1. cubic Rb2SnIrO6 (#225): HSE06 max. atomic moment 1.17 μB, saturation magnetization 0.00 T, min(E_non-FM) − EFM -40 meV per magnetic atom
2. tetragonal FeNiZn2 (#123): r²SCAN imaginary part of the interband dielectric function at 0.5 eV 52, imaginary part of the interband dielectric function at 0.75 eV 38, imaginary part of the interband dielectric function at 1 eV 23, imaginary part of the interband dielectric function at 1.25 eV 19, imaginary part of the interband dielectric function at 1.5 eV 17, imaginary part of the interband dielectric function at 2 eV 17
3. orthorhombic Ca2HfZr3Ir4 (#21): LDA (remark: doubtful: it includes the strain energy of another functional's geometry) formation energy -0.68 eV atom⁻¹
4. monoclinic Li3BN2, V_{B} center: r²SCAN with HSE06 band edges (remark: further charges may be stable) ZPL position for hole capture by a center of charge 0 2.63 eV, lattice reorganization energy λ (h⁺ capture, initial q = 0) 1.03 eV, mean phonon energy ħω for hole capture at q = 0 87 meV, lower bound on the Huang–Rhys factor S for hole capture in charge state 0 11.8, emission peak energy for radiative hole capture in charge state 0 1.60 eV
5. Na4NiMn3S8 (R-3m): r²SCAN number of electrons in occupied 3d states per Ni atom 8.4, mean energy of the filled nickel 3d states measured from the Fermi level -2.42 eV, number of electrons in occupied 3d states per Mn atom 5.2, mean energy of the filled manganese 3d states measured from the Fermi level -3.67 eV, number of electrons in occupied 3p states per S atom 4.9, mean energy of the filled sulfur 3p states measured from the Fermi level -3.22 eV
6. orthorhombic Cs7Au5O2 (#71): r²SCAN Pugh's ratio B/G 1.99, vl 2.06 km s⁻¹, shear-wave speed cs 1.13 km s⁻¹, Debye-averaged speed of sound 1.26 km s⁻¹, characteristic Debye temperature Θ 114 K, minimum lattice contribution to the thermal conductivity 0.22 W/(m·K)
7. akermanite Ca2MgSi2O7, electrons in the conduction band: HSE06 + spin-orbit coupling maximum power factor per unit relaxation time (PF/τ) at room temperature 2.9 ×10¹⁰ W/(m K² s), maximum power factor per unit relaxation time (PF/τ) at 600 K 8.0 ×10¹⁰ W/(m K² s), maximum power factor per unit relaxation time (PF/τ) at 900 K 14 ×10¹⁰ W/(m K² s)
8. VPd (Pmma), +1.5% uniaxial strain along [100]: PBEsol lowest zone-centre optic mode frequency (negative when imaginary) 74.22 cm-1
9. monoclinic Lu4Ta12O35Se (#8): r²SCAN formation energy -3.19 eV atom⁻¹
10. monoclinic In7GaO12 (#15), p-type transport: HSE06 + spin-orbit coupling (remark: The holes are so heavy that they may hop rather than move in bands, which the calculation assumes) thermopower S with 1e+18 carriers/cm³ at 900 K 877 μV K⁻¹, thermopower S with 1e+19 carriers/cm³ at 900 K 679 μV K⁻¹, thermopower S with 1e+20 carriers/cm³ at 900 K 481 μV K⁻¹, thermopower S with 1e+21 carriers/cm³ at 900 K 282 μV K⁻¹
11. monoclinic In3GaS4 (#8): r²SCAN+D3(BJ) directional harmonic mean hole mass ⟨1/mh*⟩⁻¹ 0.364 m0
12. monoclinic PbIn2Br4 (#12): r²SCAN+rVV10 shifted to the HSE06 gap long-wavelength index of refraction 2.49, optical permittivity ε_opt 6.21, RI at 589 nm 2.73, Δn(λ → ∞) 0.330, birefringence value (Δn) at λ = 589 nm 0.402, direct absorption onset at α = 1 μm⁻¹ 1.47 eV
13. monoclinic ThSe2Cl2 (#12), freestanding sheet, 3-layer: rVV10 cleaving energy 0.30 J/m2
14. rhombohedral MgZrP2 (#166): r²SCAN bulk modulus B 94 GPa
15. Co5Pd2Ni5 (C2/m), -1% biaxial strain in the (010) plane: r²SCAN a-axis length 10.42 Å, unit-cell edge length b 3.677 Å, lattice parameter c 7.924 Å, D_calc 9.765 g/cm^3, nearest-neighbor distance averaged over all atoms 2.418 Å, minimum first-shell coordination distance d_min of Ni 2.382 Å
16. In3GaP4 (P-43m), interstitial H: DD-RSH-CAM trap level Et − Ev (−1/+1) 1.37 eV, trap depth Ec − Et (−1/+1) 0.25 eV
17. monoclinic Rb2Cr2O7 (#14): r²SCAN shifted to the HSE06 gap long-wavelength index of refraction 1.85, optical permittivity ε_opt 3.43, RI at 589 nm 1.91, Δn(λ → ∞) 0.095, birefringence value (Δn) at λ = 589 nm 0.106, Abbe no. 19 [measured: Rb2Cr2O7 (phase not stated): refractive index 1.74 (at 589 nm, middle principal value)]
18. Ga2Al2GeO8 (C2/m), at 600 K: r²SCAN lattice heat conductivity 9.8 W/(m·K), κ_lat without phonon-isotope scattering 9.8 W/(m·K), lattice thermal conductivity including grain-boundary scattering (100 nm grains) 6.9 W/(m·K), phonon thermal diffusivity 2.7 mm²/s, volumetric specific heat at constant volume 3.62 MJ/(m³ K), mode-heat-capacity-weighted average anharmonic linewidth as a percentage of frequency 2.3
19. triclinic BaFe2Nb4O14 (#2): r²SCAN+U mean Bader effective charge QB of Ba 1.70 e, mean Bader effective charge QB of Fe 2.01 e, mean Bader effective charge QB of Nb 2.73 e, mean Bader effective charge QB of O -1.19 e
20. rhombohedral SrSnN2 (#166): HSE06 theoretical smallest valence-to-conduction band separation at the same k-point 2.24 eV, bandgap calculated with spin–orbit coupling (SOC) 2.24 eV
21. triclinic C34H22N4O8 (#2): r²SCAN+rVV10 number of electrons in occupied 2p states per N atom 3.5, band center ε_2p − E_VBM of occupied N states -4.89 eV
22. CuAl(001) [C2/m]/Ba2In2O5(100) [Ima2] stack: r²SCAN+rVV10 with HSE06 band edges (remark: this method failed a lab check: a barrier's change between two metals on one substrate) n-SBH 0.398 eV, p-SBH 1.78 eV
23. Zr3AlC (Pm-3m), on the lattice of Ti3AlC: r²SCAN density of states within about 0.2 eV of the Fermi energy 0.298 states/eV per atom
24. SrEuGeSe4 (Ama2): r²SCAN+rVV10 formation energy -1.49 eV atom⁻¹
25. hexagonal Ca6Ir5Al7 (#193): r²SCAN L* (CIELAB colour) 74, redness (a*) 3, b* -1, C*ab 3
26. orthorhombic Y2O2Te (#70): r²SCAN main component Vzz of the EFG tensor at Y 12.6 ×10²¹ V/m², yttrium electric field gradient (EFG) asymmetry parameter 0.66, main component Vzz of the EFG tensor at O -1.33 ×10²¹ V/m², oxygen electric field gradient (EFG) asymmetry parameter 0.87, absolute value of the nuclear quadrupole coupling constant of oxygen 0.823 MHz, highest nuclear quadrupole resonance frequency of oxygen 0.222 MHz
27. nordgauite (MnAl2(PO4)2F2·5H2O): r²SCAN+U total magnetic moment per atom 0.17 μ_B/atom
28. delafossite LaCuO2 (#166): BEEF-vdW formation energy -2.38 eV atom⁻¹
29. NiBe2 (Fd-3m), spin-orbit: if heavy: r²SCAN with the coupling to phonons Sommerfeld constant from r2SCAN with any spin-orbit coupling correction included 6.21 mJ/(mol K²)
30. beta-B2O3 (Cmc21), F on O's site, site 4a at 0 0.25 0.93, in the growth that favours it most: r²SCAN with HSE06 band edges (remark: further charges may be stable) E_form (EF at midgap) 2.11 eV
31. monoclinic InGaZnO4 (#10), N_{O} center, ordered arrangement of the alloy atoms: HSE06 (remark: N_O(+4) may not be converged) μ_spin(q = +4) 1 μB
32. CdZn3Te4 (P-43m), interstitial Li: r²SCAN+rVV10 ΔV on adding one Li atom 20.7 Å^3, change in the cell's net magnetic moment due to a single lithium interstitial 0.00 μB